First-principles data

- nevskite (bismuth monoselenide), Si replacing Bi (Si<sub>Bi</sub>) (site 2 of 3), 16.7% Si: hybrid DFT (HSE06) calculated gap between filled and empty levels 0.000 eV
- Ca<sub>4</sub>In<sub>3</sub> (R-3): PET-OMat-S (machine-learned potential) (remark: without LO-TO splitting) highest zone-center phonon frequency 219 cm⁻¹
- Co<sub>17</sub>P<sub>8</sub> (Fm-3m): DFT (r2SCAN) formation energy -0.4 eV per atom
- Ti<sub>2</sub>HfSb (P4/mmm): DFT (r2SCAN) density 8.573 g/cm³, mean distance to the nearest neighbour 2.909 Å, lattice constant a 3.521 Å, lattice constant c 6.186 Å, mean distance from the Hf site to its 10 nearest neighbours 3.001 Å